optPBE-vdW run on Ni8CuAu3 (P-6m2) finished: density of states within about 0.4 eV of the Fermi level = 1.800 states/eV per atom, spin polarisation near the Fermi level = -44.26 %, largest spin moment on one atom = 0.460 μB
PBEsol run on CrPS2 (C2/m) (remark: doubtful: it relaxed to a cell whose proportions differ from the given one's by over 8%) finished: density of states within about 0.4 eV of the Fermi level = 0.601 states/eV per atom, shear modulus (Hill average) = 26.96 GPa, Young's modulus (Hill average) = 71.79 GPa, highest zone-centre vibration of the computed cell = 353.2 cm⁻¹, largest spin moment on one atom = 2.449 μB, Poisson's ratio (Hill average) = 0.331
PBEsol run on HfRu2Ga (Immm) finished: density of states within about 0.4 eV of the Fermi level = 0.867 states/eV per atom, highest zone-centre vibration of the computed cell = 213.6 cm⁻¹
PBEsol run on ScRhGa (Pnma), lattice fixed to that of ScRhSi finished: density of states within about 0.4 eV of the Fermi level = 0.634 states/eV per atom
SG4 run on Ta2N (P-31m), Cl substituting for N (site 2 of 2), 1 in 9 finished: density of states within about 0.4 eV of the Fermi level = 0.461 states/eV per atom
rMS-RPBEl run on Sr5LaMg2Ag4 (I4/mmm) finished: density of states within about 0.4 eV of the Fermi level = 0.766 states/eV per atom
r2SCAN run on Ta3Nb2Au (P4/mmm), neutral Ta vacancy defect (next to 4 Au, 4 Nb and 6 Ta), simulation box of 24 atoms finished: density of states within about 0.4 eV of the Fermi level = 0.942 states/eV per atom
r2SCAN run on MgYCu4 (F-43m), Cu-site Au, 1 out of 16 finished: density of states within about 0.4 eV of the Fermi level = 0.432 states/eV per atom
r²SCAN+rVV10+SOC run on Zr5Sb3Se (P63/mcm), N substituting for Se, 1 in 4 finished: density of states within about 0.4 eV of the Fermi level = 0.521 states/eV per atom
PBEsol+D3(BJ) run on ordered AlAs0.5Sb0.5 (Cm) finished: density of states within about 0.4 eV of the Fermi level = 0.323 states/eV per atom
rev-vdW-DF2 run on In4BiAs2 (P1), lattice fixed to that of Sn4BiAs2 finished: density of states within about 0.4 eV of the Fermi level = 0.383 states/eV per atom
BLYP run on PdNi4Cu4In3 (P3m1), 9 GPa finished: density of states within about 0.4 eV of the Fermi level = 0.480 states/eV per atom
LDA run on RhPdCuIn (F-43m), In-site Zn, 25% Zn substitution (remark: doubtful) finished: density of states within about 0.4 eV of the Fermi level = 0.516 states/eV per atom
r²SCAN+rVV10 run on BaCuCrAs2 (I-4m2) finished: density of states within about 0.4 eV of the Fermi level = 0.386 states/eV per atom, spin polarisation near the Fermi level = 94.80 %, largest spin moment on one atom = 3.215 μB
HSE06 run on Ga4AlN4P (Imm2) finished: density of states within about 0.4 eV of the Fermi level = 0.023 states/eV per atom
TASK run on SnGe2 (Pmm2) finished: density of states within about 0.4 eV of the Fermi level = 0.042 states/eV per atom
PBEsol run on CuFeS2 (C2) finished: density of states within about 0.4 eV of the Fermi level = 0.904 states/eV per atom
rev-vdW-DF2 run on Ru3AsP (P3m1), 1 + 1 superlattice finished: density of states within about 0.4 eV of the Fermi level = 0.653 states/eV per atom
LDA run on Mg2LaPt (Cmcm) finished: density of states within about 0.4 eV of the Fermi level = 0.592 states/eV per atom
r2SCAN run on ordered Ge1.5Si3.5C (Cm) finished: density of states within about 0.4 eV of the Fermi level = 0.051 states/eV per atom
HSE06 run on Ru4Cu3NiP4 (P-43m) (remark: doubtful) finished: density of states within about 0.4 eV of the Fermi level = 0.302 states/eV per atom
vdW-DF-C09 run on Ni12AlSb3 (P4/mmm), lattice fixed to that of Ni12AlAs3 finished: density of states within about 0.4 eV of the Fermi level = 0.608 states/eV per atom
PBEsol+SOC run on MgTi5Al2 (Cmmm) finished: density of states within about 0.4 eV of the Fermi level = 1.105 states/eV per atom
SG4 run on SnGeSi4 (P3m1), Ge-site Ga (next to 1 Ge and 3 Si), 1 out of 6 finished: density of states within about 0.4 eV of the Fermi level = 0.101 states/eV per atom